Q: What does r2SCAN give for Ac1 F1 Se1 (P6_3/mmc)?
A: The slope of E_g versus pressure is -34.2 meV/GPa, the calculated hydrostatic deformation potential of the gap (dE_g/dlnV) is 2.59 eV, the calculated slope of the minimum direct gap vs. ln(V/V_0) is 2.59 eV and the K is 75.7 GPa.

Task: estimate the r2SCAN+rVV10 result for Ca2 N2 Y1 (R-3m).
Answer: elastic shear modulus 21 GPa and E-modulus 57 GPa

Task: estimate the r2SCAN+rVV10 result for Ag3 Se2 Ta1 Te2 (Cmm2).
Answer: constant-volume specific heat (Cv, 298 K) 0.210 J/(g K)

Task: estimate the r2SCAN+rVV10 result for C6H16CdN2O11 (C2/c).
Answer: K/μ 2.11, v_l 4.00 km/s, sound velocity v_T (shear mode) 2.16 km/s, average sound speed v_avg 2.41 km/s, Debye temperature T_D 350 K and κ_min 1.1 W m-1 K-1